Computed values

PBEsol run on La2S2Te (I4/mmm) finished: unit-cell volume = 289.7 Å³, number of atoms in the cell = 10
r2SCAN+rVV10 run on Ba2K2OTe2 (I4/mmm) finished: unit-cell volume = 497.8 Å³, number of atoms in the cell = 14, volume per atom = 35.56 Å³